Computed values

We ran r2SCAN meta-GGA on MgCuLiSiS₄ (I4̄) and found that its total magnetic moment per formula unit is 0.00 μB. We ran r2SCAN+U on Mn₃Li₂GeO₈ (C2/m) and found that its net magnetisation is 3.00 μB per formula unit. When SnGaIr₄U₄ (P4/m) is calculated with MS0 (remark: another spin order may be lower), the total spin moment per formula unit is 1.88 μB. We ran r2SCAN meta-GGA on Y₂Si (P6̄2m) and found that its net magnetisation is 1.97 μB per formula unit. When IrTlRb₂O₄ (I4̄m2) is calculated with r2SCAN meta-GGA, the magnetic moment per formula unit is 2.0 μB. When AuUCsSe₃ (Cmcm) is calculated with TM, the net moment per formula unit is 2.00 μB. When Ni₄Co₂O₇ (P3̄m1) is calculated with r2SCAN+U, the magnetic moment is 0.00 μB/formula unit. When Hf₃Li₂N₄ (P6₃mc) is calculated with r2SCAN meta-GGA, the magnetic moment is 0.00 μB per formula unit. We ran r2SCAN+U on RhFeF₆ (R3̄) and found that its net magnetic moment is 5.00 μB per formula unit. We ran TM on SnCoPt (C2/m) (remark: another spin order may be lower) and found that its total spin moment per formula unit is 1.10 μB. When CrAg₇O₁₂ (F4̄3m) is calculated with r2SCAN meta-GGA, the total magnetic moment per formula unit is 0.00 μB. We ran r2SCAN meta-GGA on Cu2GaAlS4 (I-4) and found that its net magnetic moment per f.u. is 0.00 μB. We ran r2SCAN meta-GGA on CoAlS3 (Pnma) and found that its total magnetic moment is 0.00 μB per formula unit. When Ni₂PtPd₂Fe₅ (P4mm) is calculated with DFT-LDA (remark: another spin order may be lower), the total spin moment is 16.45 μB per formula unit. We ran r2SCAN meta-GGA on Ni₂YLaP₂ (P3̄m1) and found that its total magnetic moment per formula unit is 0.00 μB. When MoGaO₃ (C2/c) is calculated with r2SCAN+U, the magnetic moment is 0.00 μB/formula unit. When Cu₂Co (C2/m) is calculated with DFT (PBEsol) (remark: another spin order may be lower), the total magnetic moment is 1.46 μB/formula unit. We ran r2SCAN meta-GGA on VSi₂ (I4/mmm) and found that its magnetic moment per formula unit is 0.00 μB. We ran r2SCAN+rVV10 on MoSb2O6(SO4)2 (R-3) and found that its magnetic moment is 0.00 μB/formula unit. We ran DFT (PBE) on RbSrFe4As4 (C2/m) (remark: another spin order may be lower) and found that its net magnetic moment is 1.78 μB per formula unit. We ran PBEsol+SOC on ZnFeMnMo (F4̄3m) (remark: another spin order may be lower) and found that its total spin moment is 0.89 μB/formula unit. When GaZn₂O₂N (Cmc2₁) is calculated with HSE06 hybrid DFT, the magnetic moment is 0.00 μB per formula unit. When Lu2Co15Cu2 (C2/m) is calculated with r2SCAN meta-GGA, the net magnetic moment is 25.00 μB per formula unit. When BiNi₂Fe (Pmna) is calculated with r2SCAN+rVV10, the magnetic moment is 4.19 μB per formula unit. We ran r2SCAN+rVV10 on HfSbTe₄ (P2/m) and found that its total magnetic moment is 0.00 μB/formula unit. We ran r2SCAN+rVV10 on NiSeO₃ (Pnma) (remark: not the ground state) and found that its magnetic moment is 2.0 μB/formula unit. We ran r2SCAN meta-GGA on V₃Mg₄AgO₁₂ (I4̄2d) and found that its net magnetic moment is 0.00 μB/formula unit. We ran PBEsol+SOC on CoCu₃ (Pmmm) (remark: another spin order may be lower) and found that its net moment is 1.47 μB/formula unit. We ran r2SCAN meta-GGA on Ti2NbRe (Fm-3m) and found that its magnetic moment is 0.00 μB per formula unit. We ran r2SCAN meta-GGA on Cu₂BaSe₂ (I4/mmm) and found that its total spin moment is 0.00 μB/formula unit. When Al₅Zn₂Cu₅ (R3̄m) is calculated with r2SCAN meta-GGA, the magnetic moment is 0.00 μB/formula unit. When Co₃Pd₂ (I4/mmm) is calculated with BEEF-vdW, the total spin moment is 5.83 μB/formula unit.